{"compound": "GeNiSe3", "space_group": "C2/m", "method": "r2SCAN+rVV10", "C44 [GPa]": 21.1, "C55 [GPa]": 7.7, "C66 [GPa]": 10.6, "C15 [GPa]": 2.4, "C25 [GPa]": -1.8, "C35 [GPa]": -2.5}
{"compound": "MnB4O7 (manganese tetraborate)", "space_group": "Cmcm", "method": "r2SCAN+U", "C44 [GPa]": 151, "C55 [GPa]": 130, "C66 [GPa]": 98.2}
{"compound": "BPdTa", "space_group": "Cmcm", "method": "r2SCAN meta-GGA", "C44 [GPa]": 161, "C55 [GPa]": 213, "C66 [GPa]": 173}
{"compound": "TiCl3 (titanium trichloride)", "space_group": "P31", "method": "r2SCAN+U+rVV10", "C15 [GPa]": -0.8}
{"compound": "Ca3Ga4Sr2", "space_group": "P21/c", "method": "r2SCAN meta-GGA", "C46 [GPa]": -1.8}
{"compound": "InPd2U2", "space_group": "P4/mbm", "method": "r2SCAN meta-GGA", "C11 [GPa]": 128, "C12 [GPa]": 62.9, "C13 [GPa]": 80.2, "C33 [GPa]": 121, "C44 [GPa]": 41.2, "C66 [GPa]": 37.6}
{"compound": "Al3Ho2Si2", "space_group": "C2/m", "method": "r2SCAN meta-GGA", "C44 [GPa]": 94.7, "C55 [GPa]": 71.8, "C66 [GPa]": 72.1, "C15 [GPa]": 4.9, "C25 [GPa]": 3.6, "C35 [GPa]": 3.4}
{"compound": "C14H12O5", "space_group": "P-1", "method": "r2SCAN+rVV10", "C24 [GPa]": 4.9, "C25 [GPa]": 2.2, "C26 [GPa]": 10.4, "C34 [GPa]": 0.8, "C35 [GPa]": 0.8, "C36 [GPa]": -1.1}
{"compound": "Mg3Mn2O8", "space_group": "Cmce", "method": "r2SCAN+U", "C11 [GPa]": 205, "C12 [GPa]": 71.4, "C13 [GPa]": 72.7, "C22 [GPa]": 231, "C23 [GPa]": 81.5, "C33 [GPa]": 209}
{"compound": "LaNi5Sn", "space_group": "P63/mmc", "method": "r2SCAN meta-GGA", "C11 [GPa]": 196, "C12 [GPa]": 130, "C13 [GPa]": 85.1, "C33 [GPa]": 263, "C44 [GPa]": 48.5}
{"compound": "Sn3SbF9", "space_group": "Pbcm", "method": "r2SCAN meta-GGA", "C44 [GPa]": 21.6, "C55 [GPa]": 9.5, "C66 [GPa]": 10.2}
{"compound": "BaGeP2", "space_group": "C2/c", "method": "r2SCAN+rVV10", "C46 [GPa]": 0.5}
{"compound": "MoTi2V2", "space_group": "C2/m", "method": "r2SCAN meta-GGA", "C46 [GPa]": 12.3}
{"compound": "La2O6PtSr", "space_group": "P21/c", "method": "r2SCAN meta-GGA", "C44 [GPa]": 45.8, "C55 [GPa]": 32.5, "C66 [GPa]": 75.2, "C15 [GPa]": -1.4, "C25 [GPa]": 19.2, "C35 [GPa]": -7.4}
{"compound": "YScAg6", "space_group": "C2/m", "method": "r2SCAN meta-GGA", "C11 [GPa]": 137, "C12 [GPa]": 80.9, "C13 [GPa]": 62.7, "C22 [GPa]": 113, "C23 [GPa]": 75.4, "C33 [GPa]": 132}
{"compound": "AmNaO8W2", "space_group": "I-4", "method": "r2SCAN meta-GGA", "C11 [GPa]": 141, "C12 [GPa]": 62.4, "C13 [GPa]": 44.1, "C33 [GPa]": 123, "C44 [GPa]": 27.0, "C66 [GPa]": 42.0}
{"compound": "Ba5Bi2O2", "space_group": "P4/mmm", "method": "r2SCAN+rVV10", "C11 [GPa]": 58.4, "C12 [GPa]": 45.1, "C13 [GPa]": 21.6, "C33 [GPa]": 70.3, "C44 [GPa]": 17.5, "C66 [GPa]": 31.4}
{"compound": "PON (phosphorus oxynitride)", "space_group": "I212121", "method": "r2SCAN meta-GGA", "C11 [GPa]": 135, "C12 [GPa]": -33.5, "C13 [GPa]": 52.3, "C22 [GPa]": 145, "C23 [GPa]": 39.7, "C33 [GPa]": 162}
{"compound": "NiS5Y6", "space_group": "C2/m", "method": "r2SCAN meta-GGA", "C44 [GPa]": 63.2, "C55 [GPa]": 65.7, "C66 [GPa]": 53.7, "C15 [GPa]": -16.3, "C25 [GPa]": 17.8, "C35 [GPa]": 0.2}
{"compound": "C6CoCs2LiN6", "space_group": "Fm-3m", "method": "r2SCAN meta-GGA", "C11 [GPa]": 51.5, "C12 [GPa]": 17.0, "C44 [GPa]": 4.9}
{"compound": "BMnV", "space_group": "P-62m", "method": "r2SCAN meta-GGA", "C11 [GPa]": 587, "C12 [GPa]": 165, "C13 [GPa]": 172, "C33 [GPa]": 535, "C44 [GPa]": 238}
{"compound": "Ba2IrGe", "space_group": "R3m", "method": "r2SCAN+rVV10", "C11 [GPa]": 57.7, "C12 [GPa]": 30.4, "C13 [GPa]": 3.6, "C33 [GPa]": 30.8, "C44 [GPa]": 1.1, "C14 [GPa]": 0.7}
{"compound": "Ir2Ta", "space_group": "Cmmm", "method": "r2SCAN meta-GGA", "C11 [GPa]": 488, "C12 [GPa]": 237, "C13 [GPa]": 241, "C22 [GPa]": 510, "C23 [GPa]": 208, "C33 [GPa]": 545}
{"compound": "In7Mg12Sr2", "space_group": "P-3", "method": "r2SCAN meta-GGA", "remark": "elastically unstable", "C15 [GPa]": -3.8}